Calculated properties

Formula, Space group, Theory, Result
CuZnIrO4, Imma, r2SCAN+U, unit cell volume 310.8 Å³; number of atoms in the cell 28
TaWSi4, P4/mmm, GGA-PBEsol, unit cell volume (6 atoms) 83.09 Å³; volume per atom 13.85 Å³
NiAs-type cobalt(II) sulfide, -, GGA-PBEsol, unit cell volume 47.58 Å³; number of atoms in the cell 4
InAl2N3, Cmc21, r2SCAN meta-GGA, unit cell volume (24 atoms) 284.9 Å³
strontium carbide (SrC2), C2/m, PET-OMat-S+D3(BJ) (machine-learned potential), unit cell volume 228.0 Å³; number of formula units Z 4; volume per atom 19.00 Å³
Ti2Ta2O9, I41/amd, r2SCAN meta-GGA, unit cell volume (52 atoms) 660.4 Å³
RbCaIrH6, F-43m, MACE-MPA-0 (machine-learned potential), unit cell volume 468.9 Å³; number of atoms in the cell 36; volume per atom 13.03 Å³
YTi4N6, Cmcm, r2SCAN meta-GGA, unit cell volume 462.0 Å³; number of atoms in the cell 44
LaYIrO5, C2/m, r2SCAN meta-GGA, unit cell volume (32 atoms) 471.0 Å³
SnSi3C2Ge2, Pmm2, r2SCAN meta-GGA, unit cell volume 132.7 Å³; number of formula units Z 1; volume per atom 16.59 Å³
Ti2Sn, P63/mmc, r2SCAN meta-GGA, unit cell volume 109.1 Å³; number of atoms in the cell 6
NaCaSb, P4/nmm, r2SCAN+rVV10, unit cell volume (6 atoms) 173.4 Å³
Mn3Co2O5, R-3m, GGA-PBE, "unit cell volume (hexagonal axes, 30 atoms) 304.6 Å³"
monoclinic InGaO3, C2/m, GGA-PBEsol, unit cell volume (Z = 4) 246.2 Å³; volume per atom 12.31 Å³
Bi4Sb2Se3, P-3m1, HSE06+D3, unit cell volume (9 atoms) 269.7 Å³
Gd2Hg, P63/mmc, r2SCAN+rVV10, unit cell volume (Z = 2) 163.9 Å³; volume per atom 27.31 Å³